Calculations on Ba2La2MnO6 (space group I4/mmm) with DFT (PBEsol) yield a conventional cell volume (Z = 2) of 361.4 Å³.

Calculations on Ba6Co6O16F (space group Cm) with r²SCAN+U yield a conventional cell volume of 805.0 Å³, a number of formula units Z of 2 and a volume per atom of 13.88 Å³.